| compound | symmetry | method | result |
|---|---|---|---|
| 1T-TaSe2 | - | r2SCAN+rVV10 | unit cell volume (Z = 1) 66.33 Å³ |
| Ti8C5 | R-3m | r2SCAN meta-GGA | volume of the conventional unit cell (hexagonal axes) 482.0 Å³; number of atoms in the cell 39 |
| ZrTaGa4Al6 | I-42m | optB88-vdW | unit cell volume 432.1 Å³; number of formula units Z 2; volume per atom 18.00 Å³ |
| HfZrTi2Se8 | Pmm2 | PET-MAD-S 1.6+D3(BJ) (machine-learned potential) | volume of the conventional unit cell 294.6 Å³; number of formula units Z 1; volume per atom 24.55 Å³ |